Calculated properties

| crystal | symmetry | functional | result |
|---|---|---|---|
| Ga<sub>2</sub>MgGeN<sub>4</sub> | Pm | GGA-PBEsol | unit cell volume (Z = 1) 92.73 Å³; volume per atom 11.59 Å³ |
| Ni<sub>2</sub>FeO<sub>5</sub>B ludwigite | - | r2SCAN+U | volume of the conventional unit cell 339.5 Å³; number of atoms in the cell 36; volume per atom 9.430 Å³ |
| MgLiRbTe<sub>2</sub> | I-4m2 | GGA-PBEsol | unit cell volume (Z = 2) 311.5 Å³ |
| ordered Zr<sub>0.25</sub>Ti<sub>0.75</sub>Si<sub>2</sub> | Pmm2 | MACE-MPA-0 (machine-learned potential) | unit-cell volume (12 atoms) 179.2 Å³ |
| Hg<sub>3</sub>Sr<sub>2</sub>Ba | P-3m1 | PBEsol+D3(BJ) | unit cell volume (6 atoms) 179.6 Å³ |
| rock-salt HfN | Fm-3m | AM05 | cell volume V (8 atoms) 91.09 Å³ |
| AlCd<sub>2</sub>AgTe<sub>4</sub> | I-42m | HSE | conventional cell volume (Z = 2) 528.4 Å³; volume per atom 33.03 Å³ |
| Mn<sub>2</sub>YLiSi<sub>2</sub> | P4mm | r²SCAN | volume of the unit cell (Z = 1) 109.6 Å³; volume per atom 18.26 Å³ |
| LaPS | Pnma | HSE | volume of the unit cell 270.5 Å³; number of atoms in the cell 12; volume per atom 22.54 Å³ |
| Au<sub>2</sub>RbCs<sub>4</sub>Cl<sub>3</sub> | Amm2 | r2SCAN+rVV10 | unit cell volume (Z = 2) 686.0 Å³; volume per atom 34.30 Å³ |
| ZnS | P6<sub>3</sub>mc | PET-OMat-S (machine-learned potential) | cell volume (Z = 14) 565.7 Å³; volume per atom 20.20 Å³ |
| NbMnSb<sub>2</sub> | P-3m1 | PET-OMat-S (machine-learned potential) | volume of the conventional unit cell 83.83 Å³; number of atoms in the cell 4 |
| Cu<sub>3</sub>Pd<sub>2</sub>Ni | P4/mmm | r²SCAN | volume of the unit cell 75.00 Å³; number of formula units Z 1 |
| ZnCr2Se4 | Fd-3m | vdW-DF3-opt2 | unit-cell volume 1159 Å³; number of formula units Z 8 |
| SnZrS<sub>4</sub> | P-3m1 | DFT-LDA | unit cell volume (Z = 1) 126.9 Å³ |
| Hf2TiWSi8 | C222 | PET-MAD-S 1.6 (machine-learned potential) | unit cell volume 354.2 Å³; number of atoms in the cell 24; volume per atom 14.76 Å³ |
| Ba2CoVO6 | Pmm2 | GGA-PBEsol | unit cell volume 122.6 Å³; number of formula units Z 1 |
| rock-salt ZnTe | Fm-3m | GGA-PBEsol | volume of the unit cell (8 atoms) 181.4 Å³ |
| AgAuPtTi | I-4m2 | PET-MAD-S 1.6 (machine-learned potential) | volume of the conventional unit cell 129.1 Å³; number of atoms in the cell 8 |
| Al<sub>3</sub>GaCo<sub>4</sub> | Pmmm | r2SCAN+rVV10 | unit cell volume 89.88 Å³; number of formula units Z 1 |
| SnGeSb<sub>4</sub>Te<sub>8</sub> | Cm | PET-MAD-S 1.6+D3(BJ) (machine-learned potential) | unit cell volume 892.2 Å³; number of formula units Z 2 |
| LaCo3CuC | P6/mmm | r²SCAN | volume of the conventional unit cell 150.6 Å³; number of formula units Z 2; volume per atom 12.55 Å³ |
| TiCoCu2 | P4mm | GGA-PBEsol | unit cell volume 48.42 Å³; number of atoms in the cell 4 |
| PdLi<sub>2</sub>Sb | Fm-3m | r2SCAN+rVV10 | unit-cell volume 244.8 Å³; number of formula units Z 4 |